DFT results

UCoSiC (P4/nmm) was studied in r²SCAN, where its Fermi-level density of states g(E_F) in the presence of SOC equals 0.24 per eV per atom. Cs3Na2I3Br2 (I4/mmm) was studied in r2SCAN+rVV10, where its formation energy equals -1.74 eV per atom. CsKMg2Bi2 (P4mm) was studied in r2SCAN+rVV10, where its bismuth 6p occupation number per atom equals 4.8 and its Bi 6p-band center vs. VBM (occupied states) equals -1.51 eV. SrMg2V2O8 (I41cd) was studied in r²SCAN, where its electron Fröhlich coupling constant equals 8.93, its Fröhlich polaron coupling constant for holes equals 9.96 and its ⟨ħω_LO⟩ equals 49 meV. Within r²SCAN, Ca2Fe3CoSi4 (C222) (remark: doubtful) is found to have an average bond length from Co to its 4 closest atoms of 2.296 Å. Within r²SCAN, TaW4Mo3 (Pmmm) (remark: metallic, and in good metals electrons carry most of the heat) is found to have a B/G of 2.12, a longitudinal sound velocity of 5.49 km/s, a shear sound velocity of 2.95 km/s, a mean sound speed of 3.30 km/s, a Debye temperature of 389 K and a minimum lattice thermal conductivity of 1.0 W/(m K). B2 TiAu (Pm-3m) (at 2.5 GPa) was studied in LDA (remark: doubtful), where its net magnetization equals 0.00 μB/atom. InAl3N2As2 (R3m) was studied in vdW-DF2, where its electronic density of states near the Fermi level (within about 0.2 eV) equals 0.104 states/eV per atom.